| compound | space group | functional | isobaric heat capacity Cp at 300 K (PBEsol) [J/(mol K)] |
|---|---|---|---|
| Ti4N3 | Pm-3m, No. 221 | PBEsol, quasi-harmonic to first order, at constant pressure, with the electrons' part, if any | 140.7 |